Computed values

Within r2SCAN, alpha-trisilicon tetranitride (Si3N4) is found to have a molar heat capacity at constant volume at 50 K of 2.8 J/(mol K), a molar heat capacity at constant volume at 100 K of 17.5 J/(mol K), a molar heat capacity at constant volume at 200 K of 57.4 J/(mol K), a molar heat capacity at constant volume at 298 K of 91.0 J/(mol K), a molar heat capacity at constant volume at 600 K of 142.1 J/(mol K) and a molar heat capacity at constant volume at 1000 K of 161.7 J/(mol K). Experimentally, it has a heat capacity of 98 J/(mol K) (α).

Within PBEsol, Al2B4N5Sb (space group R3) is found to have a lowest ω_opt(Γ) (< 0 if imaginary) of 182.2 cm⁻¹, a mean electronic dielectric constant ε∞ of 6.648, a mean linear expansion coefficient α at 300 K of 4.458 ppm/K, an overall Grueneisen parameter (T = 300 K) of 0.903, a heat capacity at 300 K under constant pressure of 172.8 J/(mol K) and an absolute entropy at 298.15 K of 122.4 J/(mol K).

GaSiO3 (space group P-31m) was studied in r2SCAN, harmonic, where its band-edge frequency ratio f_upper/f_lower of the first phononic bandgap calculated with r2SCAN (1 if no gap exists) equals 1, its r2SCAN ZPE equals 91.0 meV/atom and its DFT (r2SCAN) vibrational entropy at T = 298 K equals 63.5 J/(mol K).

Within r2SCAN+rVV10, FrYbMnSe3 (space group Cmcm) is found to have a N(EF) of 0.56 per eV per atom, a bare Sommerfeld coefficient of 7.92 mJ/(mol K²), a ρ of 6.21 g/cm3, a formation enthalpy with spin-orbit coupling of -1.555 eV/atom and a DOS at EF with SOC of 0.91 per eV per atom.

Within r2SCAN+U, vanadyl selenite (VO(SeO3)) (space group P2_1/c) is found to have a vibrational entropy S_vib at T = 50 K of 7.8 J/(mol K), a vibrational entropy S_vib at T = 100 K of 28.8 J/(mol K), a vibrational entropy S_vib at T = 200 K of 74.4 J/(mol K), a vibrational entropy S_vib at T = 298 K of 113.4 J/(mol K), a vibrational entropy S_vib at T = 600 K of 200.4 J/(mol K) and a vibrational entropy S_vib at T = 1000 K of 272.4 J/(mol K).

A (110) film of MoMn2Al (about 8 Å thick) was studied in PBEsol+DMFT, where its γ equals 48.36 mJ/(mol K²).

Within r2SCAN, La2Ag6Ga3 (space group P-62m) is found to have an energy above hull (E_hull) of 79 meV/atom, a cohesive energy of 3.36 eV/atom, a N(EF) of 0.41 per eV per atom, a bare Sommerfeld coefficient of 10.8 mJ/(mol K²) and a ρ of 7.99 g/cm3.

Ni6Pt5 (space group P1) was studied in PBEsol+DMFT at 600 K with a fixed double counting, where its spectral weight on magnetic ions normalised to the total at the poorer edge of the DMFT energy gap, assigned 0 if there is no gap or a broad band sets it equals 0.00 % and its electronic heat capacity coefficient by DMFT equals 98 mJ/(mol K²).

Within r2SCAN+rVV10, Ba2SrSnN (space group P4/mmm) is found to have an energy above hull (E_hull) of 60 meV/atom, a cohesive energy of 3.68 eV/atom, a N(EF) of 0.60 per eV per atom, a bare Sommerfeld coefficient of 7.15 mJ/(mol K²), a ρ of 5.20 g/cm3 and a formation enthalpy with spin-orbit coupling of -0.752 eV/atom.

SmPtP (space group P-6m2) was studied in r2SCAN (remark: 4f levels left out), where its energy above hull (E_hull) equals 0.0 meV/atom, its N(EF) equals 0.43 per eV per atom, its bare Sommerfeld coefficient equals 3.03 mJ/(mol K²), its ρ equals 10.53 g/cm3 and its formation enthalpy with spin-orbit coupling equals -1.502 eV/atom.

Within r2SCAN, Ca5Pt2Ga (space group I4/mcm) is found to have an energy above hull (E_hull) of 1 meV/atom, a cohesive energy of 3.84 eV/atom, a N(EF) of 0.25 per eV per atom, a bare Sommerfeld coefficient of 4.72 mJ/(mol K²), a ρ of 5.15 g/cm3 and a formation enthalpy with spin-orbit coupling of -0.730 eV/atom.

MgFe2SiP (space group I4mm) (on the lattice of CdFe2SiP) was studied in PBEsol+DMFT, where its γ equals 14.100 mJ/(mol K²).